Bi25FeO39 (P1) by r²SCAN+U => magnitude of the Fe spin magnetic moment with spin-orbit coupling 3.75 μ_B, net spin moment with SOC 4.99 μB per formula unit
Mn2AmCmO6 (Pmn21, No. 31) by r²SCAN+U => magnitude of the Mn spin magnetic moment with spin-orbit coupling 3.35 μ_B, magnitude of the Am spin magnetic moment with spin-orbit coupling 5.17 μ_B, Cm spin moment magnitude (with SOC) 6.21 μ_B, net spin moment with SOC 4.57 μB per formula unit
TiTaFe2 (Fm-3m, No. 225) by r²SCAN => magnitude of the Ti spin magnetic moment with spin-orbit coupling 0.64 μ_B, magnitude of the Ta spin magnetic moment with spin-orbit coupling 0.38 μ_B, magnitude of the Fe spin magnetic moment with spin-orbit coupling 1.40 μ_B, net spin moment with SOC 1.07 μB per formula unit
YHfGe (I4/mmm, No. 139) by r²SCAN => magnitude of the Y spin magnetic moment with spin-orbit coupling 0.24 μ_B, magnitude of the Hf spin magnetic moment with spin-orbit coupling 0.34 μ_B, net spin moment with SOC 1.17 μB per formula unit
NiRh2Ir (I4/mmm, No. 139) by r²SCAN => magnitude of the Ni spin magnetic moment with spin-orbit coupling 0.62 μ_B
TaFeAl (Imma, No. 74) by r²SCAN => magnitude of the Fe spin magnetic moment with spin-orbit coupling 2.25 μ_B
Ni2Mn3W(PO4)6 (P1, No. 1) by r²SCAN+U => magnitude of the Ni spin magnetic moment with spin-orbit coupling 1.74 μ_B, net spin moment with SOC 9.00 μB per formula unit
MnNi4Ir (Cmmm, No. 65) by r²SCAN => magnitude of the Mn spin magnetic moment with spin-orbit coupling 3.47 μ_B, magnitude of the Ni spin magnetic moment with spin-orbit coupling 0.74 μ_B, magnitude of the Ir spin magnetic moment with spin-orbit coupling 0.35 μ_B, net spin moment with SOC 6.54 μB per formula unit
Pd12Pt3Al (P4/mmm) by r²SCAN => magnitude of the Pd spin magnetic moment with spin-orbit coupling 0.00 μ_B, magnitude of the Pt spin magnetic moment with spin-orbit coupling 0.00 μ_B, net spin moment with SOC 0.00 μB per formula unit
Ti2PtCuGa2 (P-6m2, No. 187) by r²SCAN => magnitude of the Ti spin magnetic moment with spin-orbit coupling 0.63 μ_B, net spin moment with SOC 1.65 μB per formula unit
Sr4Sn3VO12 (Fmmm, No. 69) by r²SCAN+U => magnitude of the V spin magnetic moment with spin-orbit coupling 0.82 μ_B, net spin moment with SOC 1.00 μB per formula unit
MnFePt3 (C2/c, No. 15) by r²SCAN => magnitude of the Mn spin magnetic moment with spin-orbit coupling 3.92 μ_B, magnitude of the Fe spin magnetic moment with spin-orbit coupling 3.42 μ_B
EuSbO4 (P21/c, No. 14) by r²SCAN => magnitude of the Eu spin magnetic moment with spin-orbit coupling 5.91 μ_B, net spin moment with SOC 5.97 μB per formula unit
Ni2Ir (I4/mmm, No. 139) by r²SCAN => magnitude of the Ni spin magnetic moment with spin-orbit coupling 0.84 μ_B, magnitude of the Ir spin magnetic moment with spin-orbit coupling 0.60 μ_B, net spin moment with SOC 2.16 μB per formula unit
Tl3CeBi2Se6 (C2/m, No. 12) by r²SCAN+rVV10 => magnitude of the Ce spin magnetic moment with spin-orbit coupling 0.97 μ_B, net spin moment with SOC 0.94 μB per formula unit
NbNi2Pt6 (C2/m, No. 12) by r²SCAN => magnitude of the Ni spin magnetic moment with spin-orbit coupling 0.60 μ_B
Li2UN2 (P-3m1, No. 164) by r²SCAN => magnitude of the U spin magnetic moment with spin-orbit coupling 1.48 μ_B
KLiU2S4 (Cmcm, No. 63) by r²SCAN => magnitude of the U spin magnetic moment with spin-orbit coupling 2.41 μ_B, net spin moment with SOC 5.74 μB per formula unit
TlMnGe2Br8 (P-1, No. 2) by r²SCAN+U+rVV10 => magnitude of the Mn spin magnetic moment with spin-orbit coupling 4.00 μ_B, net spin moment with SOC 4.01 μB per formula unit
CsCeTe2 (R-3m, No. 166) by r²SCAN+rVV10 => magnitude of the Ce spin magnetic moment with spin-orbit coupling 1.04 μ_B
CsGdZnTeSe2 (Cmcm, No. 63) by r²SCAN+rVV10 => magnitude of the Gd spin magnetic moment with spin-orbit coupling 6.96 μ_B
VCr2Ir3 (Cmmm, No. 65) by r²SCAN => magnitude of the Cr spin magnetic moment with spin-orbit coupling 2.53 μ_B
HfMnIr2 (P4/mmm, No. 123) by r²SCAN => magnitude of the Mn spin magnetic moment with spin-orbit coupling 3.88 μ_B
Cr2Pd9Bi (P4/mmm, No. 123) by r²SCAN => magnitude of the Cr spin magnetic moment with spin-orbit coupling 3.42 μ_B
Cs2PuI2Cl4 (C2/m) by r²SCAN+rVV10 => magnitude of the Pu spin magnetic moment with spin-orbit coupling 3.73 μ_B